Compound & Symmetry & Functional & Remark & Result \\
\hline
Na$_2$TlRhO$_4$ & P2/m, monoclinic & r2SCAN & - & mean Bader atomic volume of sodium 7.9 Å3; mean Bader atomic volume of thallium 15.9 Å3; mean Bader atomic volume of rhodium 12.6 Å3; mean Bader atomic volume of oxygen 13.1 Å3 \\
lithium niobite & R3m, rhombohedral & r2SCAN & signs depend on the cell's orientation & second-order non-linear optical coefficient d22 -67.2 pm/V; second-order non-linear optical coefficient d33 2.38 pm/V; second-order non-linear optical coefficient d31 0.32 pm/V \\